r²SCAN+rVV10 gives La6Sb3TeSe2 (C2/m) a normalized first moment of the occupied Sb 5p projected density of states about EF of -2.39 eV, a Te 5s PDOS per atom integrated over occupied states of 1.6, a normalized first moment of the occupied Te 5s projected density of states about EF of -12.12 eV, a Te 5p PDOS per atom integrated over occupied states of 4.4, a normalized first moment of the occupied Te 5p projected density of states about EF of -3.91 eV and a Se 4p PDOS per atom integrated over occupied states of 4.5.
r²SCAN+rVV10 gives IrSnSe3 (P21/m) a normalized first moment of the occupied Se 4p projected density of states about EF of -3.60 eV.
r2SCAN meta-GGA gives AuEuP (P63/mmc) a normalized first moment of the occupied P 3p projected density of states about EF of -3.71 eV.
r2SCAN meta-GGA gives Cu6TiTaS8 (P-4m2) a normalized first moment of the occupied S 3p projected density of states about EF of -3.27 eV.
r²SCAN+rVV10 predicts that La6SbSe5 (C2/m) has a normalized first moment of the occupied Sb 5p projected density of states about EF of -2.52 eV, a Se 4p PDOS per atom integrated over occupied states of 4.5 and a normalized first moment of the occupied Se 4p projected density of states about EF of -4.40 eV.
r²SCAN+U+rVV10 predicts that MnAgTlBr5 (C2/c) has a normalized first moment of the occupied Mn 3d projected density of states about EF of -3.74 eV, a Br 4p PDOS per atom integrated over occupied states of 5.5 and a normalized first moment of the occupied Br 4p projected density of states about EF of -2.06 eV.
r2SCAN meta-GGA gives GaCu2S3 (Cc) a normalized first moment of the occupied S 3p projected density of states about EF of -3.80 eV.
r²SCAN+rVV10 predicts that PdLa8As3Te4 (R-3m) has a normalized first moment of the occupied Te 5p projected density of states about EF of -3.58 eV.
r2SCAN meta-GGA predicts that AuLaAs2 (Pnma) has a normalized first moment of the occupied As 4s projected density of states about EF of -10.72 eV, an As 4p PDOS per atom integrated over occupied states of 3.6 and a normalized first moment of the occupied As 4p projected density of states about EF of -2.83 eV.
r²SCAN+rVV10 predicts that U2CdRb2Se6 (C2/m) has a normalized first moment of the occupied U 5f projected density of states about EF of -1.08 eV, a Se 4p PDOS per atom integrated over occupied states of 4.7 and a normalized first moment of the occupied Se 4p projected density of states about EF of -2.76 eV.
r2SCAN meta-GGA gives CuLuAs2 (P4/nmm) a normalized first moment of the occupied As 4s projected density of states about EF of -11.20 eV, an As 4p PDOS per atom integrated over occupied states of 3.7 and a normalized first moment of the occupied As 4p projected density of states about EF of -3.48 eV.
r²SCAN+rVV10 predicts that SnAg3Cl8 (C222) has a normalized first moment of the occupied Cl 3p projected density of states about EF of -2.95 eV.
r²SCAN+rVV10 gives Ag2CsP2Se6 (P-1) a normalized first moment of the occupied Se 4p projected density of states about EF of -2.55 eV.
r²SCAN+rVV10 gives Ag3Ge4Te8 (C2/m) a normalized first moment of the occupied Te 5s projected density of states about EF of -11.26 eV, a Te 5p PDOS per atom integrated over occupied states of 4.3 and a normalized first moment of the occupied Te 5p projected density of states about EF of -2.84 eV.
r2SCAN meta-GGA predicts that BiAlGa (P21/m) has a normalized first moment of the occupied Bi 6s projected density of states about EF of -10.77 eV, a Bi 6p PDOS per atom integrated over occupied states of 3.1 and a normalized first moment of the occupied Bi 6p projected density of states about EF of -2.79 eV.
r²SCAN+rVV10 gives SnLa4AsSe2 (P2/m) a normalized first moment of the occupied Se 4p projected density of states about EF of -4.07 eV.